| Compound | Space group | Method | Remark | Formation energy [eV atom⁻¹] | measured |
|---|---|---|---|---|---|
| Am3SbO3 | C2/m | r2SCAN | - | -2.63 | - |
| Rb2CrSe3 | C2/c | r2SCAN | - | -1.05 | - |
| HfCu2Si2 | P4/nmm | r2SCAN | - | -0.37 | - |
| Sc2Rh3Zn | P-3m1 | r2SCAN | - | -0.94 | - |
| Lu3ZnN | P4/mmm | SCAN+rVV10 | doubtful: the cell isn't fully relaxed | -0.89 | - |
| BaCr2O4 | Pmmn | r2SCAN+U | - | -2.61 | - |
| Ag(O2)F | P21 | r2SCAN+rVV10 | - | -0.54 | - |
| ScB3N4 | Pm | RPA@r2SCAN | - | -0.99 | - |
| BaCaPtAl | R3m | PBEsol | - | -0.60 | - |
| BaSiF6 | R-3 | r2SCAN | - | -3.80 | BaSiF6 (R-3m): formation enthalpy -2894 kJ/mol, or -3.749 eV/atom (298 K) |
| MgCoRuSi | F-43m | r2SCAN | - | -0.30 | - |
| Al4ZrGeS10 | Amm2 | SevenNet-0 (machine-learned potential) | - | -0.89 | - |
| SrNiAuCd | R3m | SCAN | doubtful: it includes the strain energy of another functional's geometry | -0.35 | - |
| TiWCr | I4mm | r2SCAN | - | 0.09 | - |
| Ir2Sn | Pnma | r2SCAN | - | 0.03 | - |
| Cu2TcO3 | P63/mcm | r2SCAN+U | - | -1.08 | - |